Computed values

- BaTi2O5 [Pnma], interstitial O, in the growth that favours it most: r2SCAN with HSE06 band edges ΔEf(q = +1) with the Fermi energy at the VBM 0.84 eV, ΔEf(q = 0) with the Fermi energy at the VBM 1.96 eV, ΔEf(q = -1) with the Fermi energy at the VBM 5.32 eV, ΔEf(q = -2) with the Fermi energy at the VBM 8.00 eV
- La2O2Se [P-3m1], O on Se's site, in the growth that favours it most: r2SCAN with HSE06 band edges (remark: further charges may be stable) ΔEf(q = 0) with the Fermi energy at the VBM 0.72 eV
- WZ indium phosphide, Eu_In, in the growth that favours it most: r2SCAN+rVV10 with HSE06 band edges ΔEf(q = +1) with the Fermi energy at the VBM 2.46 eV, ΔEf(q = 0) with the Fermi energy at the VBM 1.95 eV, ΔEf(q = -1) with the Fermi energy at the VBM 2.69 eV
- orthorhombic scandium tungstate, Zr_Sc, in the growth that favours it most: r2SCAN with HSE06 band edges (remark: further charges may be stable) ΔEf(q = +1) with the Fermi energy at the VBM -3.30 eV, ΔEf(q = 0) with the Fermi energy at the VBM 1.61 eV, ΔEf(q = -2) with the Fermi energy at the VBM 13.63 eV
- Cu2CdSiTe2Se2 [Fmm2, #42], V_Te, in the growth that favours it most: r2SCAN+rVV10 with HSE06 band edges ΔEf(q = +2) with the Fermi energy at the VBM 2.27 eV, ΔEf(q = +1) with the Fermi energy at the VBM 2.68 eV, ΔEf(q = 0) with the Fermi energy at the VBM 1.86 eV, ΔEf(q = -2) with the Fermi energy at the VBM 3.93 eV, ΔEf(q = -3) with the Fermi energy at the VBM 6.05 eV
- AgZnInSe3 [Cm, #8], Zn_In, in the growth that favours it most: r2SCAN+rVV10 with HSE06 band edges (remark: further charges may be stable) ΔEf(q = -1) with the Fermi energy at the VBM 0.66 eV
- pyrochlore lanthanum hafnate, N_O, site 8a at 0.12 0.12 0.12, in the growth that favours it most: r2SCAN with HSE06 band edges ΔEf(q = -1) with the Fermi energy at the VBM 3.94 eV
- Zn4SeS3 [R3m], S on Se's site, in the growth that favours it most: r2SCAN with HSE06 band edges ΔEf(q = +1) with the Fermi energy at the VBM 0.40 eV, ΔEf(q = 0) with the Fermi energy at the VBM -0.09 eV